Calculated properties

We ran r2SCAN on NbTiBaRbO6 in No. 44 and found that its net magnetisation per formula unit is 0.00 μB.

When Zn2RuSc in No. 225 is calculated with r2SCAN, the net magnetic moment is 0.00 μB per formula unit.

When CrSn4 in Im-3m is calculated with HSE06 (remark: another spin order may be lower), the total spin moment is 3.27 μB/formula unit.

When Ni2La3SrO8 in No. 38 is calculated with r2SCAN+U, the net magnetic moment is 3.00 μB per formula unit.